Simulation summary

According to PBEsol, with HSE06's band energies, Ag2GeS3 (space group Cc) has an acoustic phonons' share of the electrons' resistance, to the nearest 5% of 5 %, a momentum relaxation time of electrons of 55 fs, an electron mobility from full matrix elements, along the best axis of 560 cm²/(V s), a size of the Seebeck coefficient with 10¹⁸ electrons per cm³, by that model of 260 μV/K, an electrons' density-of-states mass on HSE06's bands of 0.20 mₑ and a weighted electron mobility, the mobility times the density-of-states mass to the power 3/2 of 41 cm²/(V s).